DFT results

Formula; Space group; Functional; Hyperbolic window width [eV]; Mean imaginary dielectric constant ε₂ due to interband transitions at wavelengths of 800 to 2500 nm
Pr2Rh3Ge; R-3m; DFT-r2SCAN; 0.00; 37
orthorhombic Ba5Te4I; Immm; r2SCAN+rVV10; 0.00; 0.18
monoclinic La2Ag3Au2; C2/m; DFT-r2SCAN; 0.00; 33
tetragonal CuAg4In; P4/mmm; DFT-r2SCAN; 0.00; 15
tetragonal Zn5Ga2; I4/mmm; DFT-r2SCAN; 0.00; 76
orthorhombic MgIrPdGa; Pmmm; DFT-r2SCAN; 0.00; 25
orthorhombic Rh6CuZn5; Immm; DFT-r2SCAN; 0.00; 27
tetragonal MgInSn2; P4/mmm; DFT-r2SCAN; 0.00; 51
orthorhombic Ba2Cu3Ge5; Ibam; DFT-r2SCAN; 0.00; 34
tetragonal LaOTeS2; P4/nmm; DFT-r2SCAN; 2.43; 3.3
orthorhombic LiY6In5; Cmmm; DFT-r2SCAN; 0.00; 27
Y6Ru5Pd; Immm; DFT-r2SCAN; 0.00; 24
orthorhombic PdZn4; Cmmm; DFT-r2SCAN; 0.00; 29
trigonal La3Te2S; P-3m1; r2SCAN+rVV10; 0.00; 14
rhombohedral LaCuAu4Ga2; R-3m; DFT-r2SCAN; 0.00; 41
monoclinic Ba3Au3Zn8; C2/m; DFT-r2SCAN; 0.00; 48
V2Ni9Ga; P4/mmm; DFT-r2SCAN; 0.00; 57
orthorhombic La5Rh2Pd2; Cmce; DFT-r2SCAN; 0.00; 48
HfTaNb14; Cmmm; DFT-r2SCAN; 0.00; 30
tetragonal La2In8Ga; P4/mmm; DFT-r2SCAN; 0.00; 59
TiAu6In2; C2/m; DFT-r2SCAN; 0.00; 45
orthorhombic Ca3Sn5; Cmcm; DFT-r2SCAN; 0.00; 37
Ni2Cu3Zn3; P-62m; DFT-r2SCAN; 0.00; 32
Ba2Au3Al4Si; P-4m2; DFT-r2SCAN; 0.00; 39